Simulation summary

r2SCAN+rVV10 predicts that Ba4TeSeI2 (P2/m) has a Drude plasma frequency of 3.11 eV, an RMS Fermi velocity of 5.86 ×10⁵ m/s, a resistivity–mean free path product (ρλ) of 31.4 ×10⁻¹⁶ Ω m², a minimum unscreened plasma frequency of 3.04 eV, a Drude plasma energy (maximum over directions) of 3.22 eV and a resistivity scaling figure of merit ρλ for the best axis of 28.8 ×10⁻¹⁶ Ω m².
MS2 predicts that CaCu2In (P4/mmm) has a density of states within about 0.2 eV of the Fermi energy of 0.392 states/eV per atom and an average vF of 7.737 10⁵ m/s.
DFT-r2SCAN gives LaAs2P (Pm) an interband ε2 at 0.5 eV of 14, an interband ε2 at 0.75 eV of 15, an interband ε2 at 1 eV of 14, an interband ε2 at 1.25 eV of 12, an interband ε2 at 1.5 eV of 9.5 and an interband ε2 at 2 eV of 11.
DFT-r2SCAN gives NiMgGe (Pnma) an elastic constant C11 of 172 GPa, an elastic constant C12 of 40.3 GPa, an elastic constant C13 of 75.5 GPa, an elastic constant C22 of 209 GPa, an elastic constant C23 of 87.3 GPa and an elastic constant C33 of 184 GPa.
HSE06 with spin–orbit coupling predicts that conduction-band electrons in CrMg2SrN4 (Pmn2_1) has a thermopower S with 1e+18 carriers/cm³ at 900 K of -837 uV/K, a thermopower S with 1e+19 carriers/cm³ at 900 K of -638 uV/K, a thermopower S with 1e+20 carriers/cm³ at 900 K of -440 uV/K and a thermopower S with 1e+21 carriers/cm³ at 900 K of -243 uV/K.
r2SCAN+rVV10 with HSE06 band edges predicts that In vacancy in CuPt-ordered In2AsP (R3m) (site 3a at 0 0 0) (remark: further charges may be stable) has a ZPL for capture of a valence-band hole (initial charge state -3) of 0.66 eV, a Franck–Condon relaxation energy on hole trapping by the -3 charge state of 0.06 eV, a vertical emission energy for radiative hole capture by the -3 state of 0.60 eV and a PL band width W(300 K) for hole capture by the -3 state of 0.13 eV.
r2SCAN+rVV10 with HSE06 band edges predicts that an aluminum-for-tin substitution in SnMg4Se6 (Cc) has a (0/−1) CTL above the VBM of 1.00 eV and a (0/−1) CTL below the CBM of 1.68 eV.
PET-OMAD-S (machine-learned potential) gives PdSe2 (P6_3/mmc) (remark: doubtful: it includes the strain energy of another functional's geometry) a ΔE vs. 1T structure of 296.6 meV atom⁻¹.
r2SCAN+rVV10 predicts that YLaTe3 (Pnma) has a per-atom electron population of the occupied Te(5p) states of 4.5 and a normalized first moment of the occupied Te 5p projected density of states about the VBM of -2.32 eV.
r2SCAN+rVV10 predicts that Bi4InBa2 (I4/mmm) has a bulk modulus B of 38 GPa.
DFT-r2SCAN gives CaCu3Rh2Ge2O12 (Pn-3) a max. atomic moment of 0.37 Bohr magnetons, a magnetization of 0.06 T, a spin polarization ratio at the Fermi energy (absolute value) of 99 % and an energy by which FM order is favored over the best competing order of 9.7 meV per magnetic atom.
r2SCAN+rVV10 predicts that Pu4C2Br5 (C2/m) has a ρλ along the worst axis of 395 ×10⁻¹⁶ Ω m² and a spin polarization of the current of 100 %.
DFT-r2SCAN predicts that Bi2InTi8 (C2/m) has a bulk modulus B of 99 GPa.
DFT-r2SCAN predicts that Co3B (Cmcm) has a perceptual lightness L* of 79, a CIE 1976 a* coordinate of 1, a CIELAB b* (+ yellow, − blue) of 2 and a C* value in CIELAB color space of 2.
r2SCAN with HSE06's shift gives amorphous Si28Te72 (remark: a learned potential made the glass; this method failed a lab check: Tauc gap, between like materials) a calculated optical gap E_opt from Tauc extrapolation of 1.263 eV.
LAK predicts that C49 ZrSi2 (under biaxial strain of +2% in the (010) plane) has a density of states within about 0.2 eV of the Fermi energy of 0.224 states/eV per atom.